DFT results

Q: What does r2SCAN give for rhombohedral MgPt3(SO4)6 (R3)?
A: The average on-site harmonic force constant for magnesium is 122 N/m, the average on-site harmonic force constant for platinum is 499 N/m, the average on-site harmonic force constant for sulfur is 1166 N/m and the average on-site harmonic force constant for oxygen is 372 N/m.

Task: estimate the r2SCAN result for orthorhombic Fe3Ni (Immm).
Answer: interband part of Im ε(ω) at a photon energy of 3 eV 14 and interband part of Im ε(ω) at a photon energy of 5 eV 5.7